Calculated properties

- Cu₂SiO₄ (I4₁/amd, no. 141), double counting: following, bands: pbesol, kelvin: 600: PBEsol+DMFT at 600 K spectral weight on magnetic ions normalised to the total at the poorer edge of the DMFT energy gap, assigned 0 if there is no gap or a broad band sets it 42 %
- Ag₂F (101̄0) on top of Cu (100), lattice match 3: r²SCAN+rVV10 work of separation 1.94 J m⁻², smallest cross-interface atomic separation 2.03 Å, work function of Ag₂F minus that of Cu 0.495 eV
- Sc4Ni2Ir (R-3m): DFT (r2SCAN) CIELAB lightness L* 71, CIE a* 4, b* coordinate in CIELAB colour space -4, C* (CIELAB color) 6
- ordered Hf₀.₇₅Zr₀.₂₅O₂ (P1̄, no. 2), Nb incorporated on the Hf sublattice (Nb_Hf), lattice site 2i, frac. coords [0.22, 0.21, 0.98]: r²SCAN with HSE06 band edges (remark: further charges may be stable) number of unpaired electrons in the +1 charge state 0.00, number of unpaired electrons in the 0 charge state 1, number of unpaired electrons in the -1 charge state 2
- Ca₂Pd₃AuGa₄ (P4̄m2, no. 115): DFT (r2SCAN) electronic DOS at the Fermi energy 0.50 per eV per atom
- ScCuAu (I4mm, no. 107): DFT (r2SCAN) ε_1 at 633 nm 8.6, imaginary part of the relative permittivity at 633 nm 14
- Y₀.₂₅La₀.₇₅PtAl (Pnma, no. 62), statistically disordered mixed crystal: DFT (r2SCAN) formation energy from the elements -1.1 eV/atom
- Ca₃Zn₂Ga (P4/mmm, no. 123): hybrid DFT (HSE06) (remark: without LO-TO splitting) highest-frequency Γ mode without LO–TO splitting 183 1/cm
- ZnV2O4 (Fd-3m), (100) surface: DFT (r2SCAN) surface formation energy 1.4 J m⁻²
- ZnAlAsS (R3m, no. 160), n-type carriers: HSE06 + spin-orbit coupling (PF/τ)_max (300 K) 5.4 ×10¹⁰ W/(m K² s), (PF/τ)_max (600 K) 18 ×10¹⁰ W/(m K² s), (PF/τ)_max (900 K) 37 ×10¹⁰ W/(m K² s)
- NiMnVS₄ (Imma, no. 74): DFT (r2SCAN) occupation n_3d per Ni atom 8.6, centroid of the occupied Ni 3d PDOS (E_F = 0) -2.17 eV, occupation n_3d per Mn atom 5.3, centroid of the occupied Mn 3d PDOS (E_F = 0) -3.50 eV, occupation n_3d per V atom 3.7, centroid of the occupied V 3d PDOS (E_F = 0) -2.18 eV
- Ti₄CrPd₃ (P4/mmm, no. 123): DFT (r2SCAN) net magnetization 0.4 μB/atom
- TlYS2 (R-3m), electrons: r²SCAN + spin-orbit coupling (PF/τ)_max (300 K) 15 ×10¹⁰ W/(m K² s), (PF/τ)_max (600 K) 41 ×10¹⁰ W/(m K² s), (PF/τ)_max (900 K) 72 ×10¹⁰ W/(m K² s)
- ordered CdTe₀.₂₅Se₀.₇₅ (R3m, no. 160): r²SCAN+rVV10 B_0 50 GPa
- MoCo2Zn (Fm-3m): DFT (r2SCAN) net magnetization 0.5 μB/atom
- GeAs₂O₄ (P2₁/c, no. 14), F incorporated on the O sublattice (F_O), at (0.17, 0.7, 0.52) on a 4e lattice site: hybrid DFT (HSE06) (remark: further charges may be stable) donor level (+1/0) above E_v 1.94 eV, donor ionization energy (+1/0) 2.04 eV, acceptor ionization energy (0/-1) 2.53 eV, acceptor level (0/-1) below E_c 1.45 eV